{"compound": "Ag2Po", "space_group": "P2_1/c", "method": "r2SCAN", "electronic density of states at the Fermi level N(E_F) [per eV per atom]": 0.058}
{"compound": "Zn2MgCa4", "space_group": "R-3m", "method": "r2SCAN", "electronic density of states at the Fermi level N(E_F) [per eV per atom]": 0.66}
{"compound": "TaCoZn", "space_group": "Cmcm", "method": "r2SCAN", "electronic density of states at the Fermi level N(E_F) [per eV per atom]": 0.58}
{"compound": "PtNi8La2Ca", "space_group": "R-3m", "method": "r2SCAN", "electronic density of states at the Fermi level N(E_F) [per eV per atom]": 0.58}
{"compound": "ScPdBaTe3", "space_group": "P2_1/m", "method": "r²SCAN+rVV10", "electronic density of states at the Fermi level N(E_F) [per eV per atom]": 0.31}
{"compound": "Pt3Ni4", "space_group": "Immm", "method": "r2SCAN", "electronic density of states at the Fermi level N(E_F) [per eV per atom]": 1.02}
{"compound": "Ba6As3O", "space_group": "Cmc2_1", "method": "r²SCAN+rVV10", "electronic density of states at the Fermi level N(E_F) [per eV per atom]": 0.27}
{"compound": "La3Ni6Ga2", "space_group": "Im-3m", "method": "r2SCAN", "electronic density of states at the Fermi level N(E_F) [per eV per atom]": 0.64}
{"compound": "Sc2HfCo9", "space_group": "R-3m", "method": "r2SCAN", "electronic density of states at the Fermi level N(E_F) [per eV per atom]": 1.14}
{"compound": "AgYSi2", "space_group": "Cmcm", "method": "r2SCAN", "electronic density of states at the Fermi level N(E_F) [per eV per atom]": 0.23}
{"compound": "Sn2PdLaCa", "space_group": "C2/m", "method": "r2SCAN", "electronic density of states at the Fermi level N(E_F) [per eV per atom]": 0.43}
{"compound": "SnAuSr2", "space_group": "P4/mmm", "method": "r2SCAN", "electronic density of states at the Fermi level N(E_F) [per eV per atom]": 0.42}
{"compound": "Cu10Ge3", "space_group": "P63", "method": "r2SCAN", "electronic density of states at the Fermi level N(E_F) [per eV per atom]": 0.21}
{"compound": "ZnCu2Ca2", "space_group": "Immm", "method": "r2SCAN", "electronic density of states at the Fermi level N(E_F) [per eV per atom]": 0.57}
{"compound": "Pt5LaSb", "space_group": "R-3", "method": "r2SCAN", "electronic density of states at the Fermi level N(E_F) [per eV per atom]": 0.41}
{"compound": "SnZnZr6", "space_group": "Pm-3", "method": "r2SCAN", "electronic density of states at the Fermi level N(E_F) [per eV per atom]": 1.02}
{"compound": "GaCuSc", "space_group": "P-62m", "method": "r2SCAN", "electronic density of states at the Fermi level N(E_F) [per eV per atom]": 0.32}
{"compound": "BiSn3Rh4Sr2", "space_group": "P-4m2", "method": "r2SCAN", "electronic density of states at the Fermi level N(E_F) [per eV per atom]": 0.56}
{"compound": "Pd4Mg4Sc3", "space_group": "Immm", "method": "r2SCAN", "electronic density of states at the Fermi level N(E_F) [per eV per atom]": 0.55}
{"compound": "Ir2CaB2", "space_group": "Fddd", "method": "r2SCAN", "electronic density of states at the Fermi level N(E_F) [per eV per atom]": 0.14}
{"compound": "ZnNiSi", "space_group": "P4/nmm", "method": "r2SCAN", "electronic density of states at the Fermi level N(E_F) [per eV per atom]": 0.47}
{"compound": "La3CoC4", "space_group": "C2/m", "method": "r2SCAN", "electronic density of states at the Fermi level N(E_F) [per eV per atom]": 0.19}
{"compound": "AlGa5Zn", "space_group": "P4/mmm", "method": "r2SCAN", "electronic density of states at the Fermi level N(E_F) [per eV per atom]": 0.35}
{"compound": "AlPtTi", "space_group": "P-62c", "method": "r2SCAN", "electronic density of states at the Fermi level N(E_F) [per eV per atom]": 0.43}
{"compound": "Au3PdCa3", "space_group": "C2/m", "method": "r2SCAN", "electronic density of states at the Fermi level N(E_F) [per eV per atom]": 0.32}
{"compound": "Mg3AuZn2", "space_group": "P4/mmm", "method": "r2SCAN", "electronic density of states at the Fermi level N(E_F) [per eV per atom]": 0.29}
{"compound": "Sn2MnBiSe5", "space_group": "Cmc2_1", "method": "r²SCAN+rVV10", "electronic density of states at the Fermi level N(E_F) [per eV per atom]": 0.33}
{"compound": "ZnCu5Ge", "space_group": "Cmmm", "method": "r2SCAN", "electronic density of states at the Fermi level N(E_F) [per eV per atom]": 0.27}
{"compound": "Zn2Hf3Mg2", "space_group": "Cmmm", "method": "r2SCAN", "electronic density of states at the Fermi level N(E_F) [per eV per atom]": 0.62}
{"compound": "BiSc4As2", "space_group": "Cmcm", "method": "r2SCAN", "electronic density of states at the Fermi level N(E_F) [per eV per atom]": 0.60}
{"compound": "Zn4MoHf", "space_group": "F-43m", "method": "r2SCAN", "electronic density of states at the Fermi level N(E_F) [per eV per atom]": 0.41}
{"compound": "FeHf2Ge2", "space_group": "C2/m", "method": "r2SCAN", "electronic density of states at the Fermi level N(E_F) [per eV per atom]": 0.40}